Within r2SCAN meta-GGA, AlGeSb (P-3m1) is found to have a DOS within ~0.2 eV of E$_F$ of 0.061 states/eV per atom.
Within DFT (PBEsol), Sn$_2$Cu$_2$Co (P$\bar{6}$m2) is found to have a DOS within ~0.2 eV of E$_F$ of 0.377 states/eV per atom, a shear modulus (VRH average) of 59.43 GPa, an aggregate Young's modulus Y (VRH) of 154.5 GPa, an elastic stiffness constant C$_{11}$ of 211.6 GPa, an elastic stiffness constant C$_{12}$ of 112.1 GPa and an elastic stiffness constant C$_{13}$ of 60.59 GPa.
Within DFT (PBEsol), GaZnMg$_4$ (I422) is found to have a DOS within ~0.2 eV of E$_F$ of 0.390 states/eV per atom, a shear modulus (VRH average) of 14.06 GPa, an aggregate Young's modulus Y (VRH) of 38.43 GPa, an elastic stiffness constant C$_{11}$ of 61.09 GPa, an elastic stiffness constant C$_{12}$ of 50.54 GPa and an elastic stiffness constant C$_{13}$ of 35.93 GPa.
Within HSE06 hybrid DFT, SrCuGe (P63/mmc) (-0.8% biaxial strain in the (11-20) plane) is found to have a DOS within ~0.2 eV of E$_F$ of 0.486 states/eV per atom, an E$_{strain}$ of 0.654 meV atom⁻¹ and a mean in-plane stress σ$_∥$ (positive = tensile) of -0.636 GPa.